G0W0 from HSE06 predicts that vanadium ferrite (space group #74) (start: HSE06) has a G0W0 quasiparticle band gap with an HSE06 starting point of 1.43 eV, a minimum spin-conserving direct band gap (HSE06+G0W0) of 2.52 eV, a CBM spin splitting ΔE_CBM (G₀W₀/HSE06) of 0.98 eV and a splitting between majority- and minority-spin valence band edges in HSE06-based G0W0 of 1.09 eV.